{"compound": "BeCd2Zn2Te5", "space_group": "R3m", "method": "HSE", "cell volume (hexagonal axes, Z = 3) [Å³]": 903.2}
{"compound": "Cu₂NiSiO₅", "space_group": "C2/m, No. 12", "method": "r²SCAN+U", "cell volume [Å³]": 405.7, "number of atoms in the cell": 36}
{"compound": "Sr2ZrO3F2", "space_group": "P4/nmm", "method": "SevenNet-l3i5 (machine-learned potential)", "cell volume [Å³]": 259.8, "number of atoms in the cell": 16, "volume per atom [Å³]": 16.24}
{"compound": "Sr₂Zn₃Al₅", "space_group": "P-4m2, No. 115", "method": "r²SCAN", "cell volume [Å³]": 210.3, "number of formula units Z": 1}
{"compound": "Ti₁₆GaSi₃₁", "space_group": "C2, No. 5", "method": "GGA-PBEsol", "cell volume [Å³]": 1331, "number of atoms in the cell": 96}
{"compound": "Sr₃Al₂PuO₉", "space_group": "P-3m1, No. 164", "method": "r²SCAN", "cell volume (15 atoms) [Å³]": 182.0}
{"compound": "Al2GeS", "space_group": "I-42d", "method": "HSEsol", "cell volume (16 atoms) [Å³]": 344.6}
{"compound": "CsCuF₃", "space_group": "P4/mbm, No. 127", "method": "GGA-PBEsol", "remark": "doubtful", "cell volume (Z = 2) [Å³]": 162.6}
{"compound": "In₃O", "space_group": "P6₃22, No. 182", "method": "MACE-MPA-0 (machine-learned potential)", "cell volume [Å³]": 179.8, "number of formula units Z": 2}
{"compound": "Ca₅B₄TeO₁₄", "space_group": "P4/mnc, No. 128", "method": "r²SCAN", "cell volume (Z = 2) [Å³]": 541.9}
{"compound": "Zn₂Be₄SeS₅", "space_group": "Cm, No. 8", "method": "r²SCAN+rVV10", "cell volume [Å³]": 391.0, "number of atoms in the cell": 24}
{"compound": "alpha-SrAl₂O₄", "method": "r²SCAN", "cell volume [Å³]": 383.3, "number of atoms in the cell": 28}